First-principles data

With HSE, we obtain for Ba₂O₄H₂ [C2/m] a calculated band gap E_g of 4.89 eV. With HSE, we obtain for LaAgTeSe [R-3m] a calculated band gap E_g of 2.19 eV. Calculations on Ga₃In₅Se₈ [P3m1] with HSE06@PBE yield a calculated min. direct gap of 1.103 eV. Calculations on Bi₂Y₆AsTe₃ [C2/m] with r2SCAN+rVV10 yield a mean interband ε″ (800–2500 nm) of 13. With r²SCAN, we obtain for Tl2GeF7 [P1] a calculated min. direct gap of 3.21 eV and a calculated band gap with SOC of 3.09 eV. With r2SCAN+rVV10, we obtain for LiCs₂AsS₄ [Fddd] a volume per atom of 30.2 Å³ per atom. With r²SCAN, we obtain for V_{Ta}× in hexagonal perovskite Ta₄Ba₅O₁₅ (Ta-rich conditions) an E_form of 12.48 eV. With r²SCAN, we obtain for Ag₅Cd [P4/mmm] an E_f of -0.02 eV/atom.